Simulation summary

LaNb7O19 in P321 by DFT-r2SCAN => La 5d orbital occupancy per atom 1.0, normalized first moment of the occupied La 5d projected density of states about the VBM -3.08 eV, La 4f orbital occupancy per atom 0.2, normalized first moment of the occupied La 4f projected density of states about the VBM -2.01 eV, Nb 4d orbital occupancy per atom 2.4, normalized first moment of the occupied Nb 4d projected density of states about the VBM -3.93 eV
monoclinic MnPd$_4$Au in C2/m, no. 12 by DFT-r2SCAN => Mn 3d orbital occupancy per atom 5.4, centre of gravity of the occupied Mn 3d states with respect to the Fermi energy -3.03 eV, Pd 4d orbital occupancy per atom 9.4, centre of gravity of the occupied Pd 4d states with respect to the Fermi energy -2.36 eV, Au 5d orbital occupancy per atom 9.7, centre of gravity of the occupied Au 5d states with respect to the Fermi energy -4.40 eV
triclinic MnAlO$_3$ in P$\bar{1}$, no. 2 by r2SCAN+U => Mn 3d orbital occupancy per atom 4.9, normalized first moment of the occupied Mn 3d projected density of states about the VBM -3.66 eV, Al 3p orbital occupancy per atom 0.6, normalized first moment of the occupied Al 3p projected density of states about the VBM -4.78 eV, O 2p orbital occupancy per atom 5.1, normalized first moment of the occupied O 2p projected density of states about the VBM -3.60 eV
orthorhombic MoNi$_4$Cu$_2$ in Cmmm, no. 65 by DFT-r2SCAN => Mo 4d orbital occupancy per atom 5.4, centre of gravity of the occupied Mo 4d states with respect to the Fermi energy -3.35 eV, Ni 3d orbital occupancy per atom 8.8, centre of gravity of the occupied Ni 3d states with respect to the Fermi energy -1.89 eV, Cu 3d orbital occupancy per atom 9.8, centre of gravity of the occupied Cu 3d states with respect to the Fermi energy -2.92 eV
HfPd4Zn2Ga in P4/mmm by DFT-r2SCAN => Hf 5d orbital occupancy per atom 2.9, centre of gravity of the occupied Hf 5d states with respect to the Fermi energy -3.35 eV, Pd 4d orbital occupancy per atom 9.3, centre of gravity of the occupied Pd 4d states with respect to the Fermi energy -3.80 eV, Zn 3d orbital occupancy per atom 10, centre of gravity of the occupied Zn 3d states with respect to the Fermi energy -7.63 eV
orthorhombic BaCu$_2$Si$_2$ in Cmcm, no. 63 by DFT-r2SCAN => Ba 5p orbital occupancy per atom 6.0, centre of gravity of the occupied Ba 5p states with respect to the Fermi energy -13.88 eV, Cu 3d orbital occupancy per atom 9.7, centre of gravity of the occupied Cu 3d states with respect to the Fermi energy -3.94 eV, Si 3p orbital occupancy per atom 3.4, centre of gravity of the occupied Si 3p states with respect to the Fermi energy -3.06 eV
orthorhombic La$_3$ZnIn in Cmcm, no. 63 by DFT-r2SCAN => La 5d orbital occupancy per atom 2.3, centre of gravity of the occupied La 5d states with respect to the Fermi energy -1.35 eV, La 4f orbital occupancy per atom 0.1, centre of gravity of the occupied La 4f states with respect to the Fermi energy -0.81 eV, Zn 3d orbital occupancy per atom 10, centre of gravity of the occupied Zn 3d states with respect to the Fermi energy -7.16 eV
tetragonal Sr$_{11}$Ge$_4$N$_6$ in P4/nbm, no. 125 by DFT-r2SCAN => Ge 4s orbital occupancy per atom 1.6, normalized first moment of the occupied Ge 4s projected density of states about the VBM -7.28 eV, Ge 4p orbital occupancy per atom 3.2, normalized first moment of the occupied Ge 4p projected density of states about the VBM -1.50 eV, N 2p orbital occupancy per atom 4.6, normalized first moment of the occupied N 2p projected density of states about the VBM -2.38 eV
LaCeS2F2 in P4mm by DFT-r2SCAN => Ce 4f orbital occupancy per atom 1.2, normalized first moment of the occupied Ce 4f projected density of states about the VBM -0.36 eV, S 3p orbital occupancy per atom 4.6, normalized first moment of the occupied S 3p projected density of states about the VBM -2.84 eV, F 2p orbital occupancy per atom 5.5, normalized first moment of the occupied F 2p projected density of states about the VBM -6.66 eV
tetragonal MoCu$_5$ in P4/mmm, no. 123 by DFT-r2SCAN => Mo 4d orbital occupancy per atom 5.4, centre of gravity of the occupied Mo 4d states with respect to the Fermi energy -2.72 eV, Cu 3d orbital occupancy per atom 9.8, centre of gravity of the occupied Cu 3d states with respect to the Fermi energy -3.05 eV
Zr2SiAs3 in P-4m2 by DFT-r2SCAN => Zr 4d orbital occupancy per atom 3.1, centre of gravity of the occupied Zr 4d states with respect to the Fermi energy -2.66 eV, Si 3p orbital occupancy per atom 2.7, As 4s orbital occupancy per atom 1.6, centre of gravity of the occupied As 4s states with respect to the Fermi energy -11.01 eV, As 4p orbital occupancy per atom 3.6
PdIn6Sb2 in P-62m by r2SCAN+rVV10 => Pd 4d orbital occupancy per atom 9.3, centre of gravity of the occupied Pd 4d states with respect to the Fermi energy -3.54 eV, In 5s orbital occupancy per atom 1.3, centre of gravity of the occupied In 5s states with respect to the Fermi energy -4.70 eV, In 5p orbital occupancy per atom 1.7, centre of gravity of the occupied In 5p states with respect to the Fermi energy -4.03 eV
α-P4S4 in C2/c by r2SCAN+rVV10 => P 3p orbital occupancy per atom 3.1, S 3p orbital occupancy per atom 4.3, normalized first moment of the occupied S 3p projected density of states about the VBM -3.39 eV
orthorhombic Mg$_2$Ag$_7$Sn$_2$Bi in Cmmm, no. 65 by DFT-r2SCAN => Ag 4d orbital occupancy per atom 9.8, centre of gravity of the occupied Ag 4d states with respect to the Fermi energy -4.98 eV, Sn 5s orbital occupancy per atom 1.7, centre of gravity of the occupied Sn 5s states with respect to the Fermi energy -7.44 eV, Sn 5p orbital occupancy per atom 3.5, centre of gravity of the occupied Sn 5p states with respect to the Fermi energy -2.83 eV
In5Ga2Sn4 in C2/m by DFT-r2SCAN => Ga 4p orbital occupancy per atom 1.9, centre of gravity of the occupied Ga 4p states with respect to the Fermi energy -3.94 eV, Sn 5s orbital occupancy per atom 1.5, centre of gravity of the occupied Sn 5s states with respect to the Fermi energy -6.65 eV, Sn 5p orbital occupancy per atom 2.3, centre of gravity of the occupied Sn 5p states with respect to the Fermi energy -3.18 eV
monoclinic RbBeAs in C2/m, no. 12 by r2SCAN+rVV10 => Rb 4p orbital occupancy per atom 6.0, normalized first moment of the occupied Rb 4p projected density of states about the VBM -11.80 eV, As 4s orbital occupancy per atom 1.4, normalized first moment of the occupied As 4s projected density of states about the VBM -9.85 eV, As 4p orbital occupancy per atom 4.0, normalized first moment of the occupied As 4p projected density of states about the VBM -1.92 eV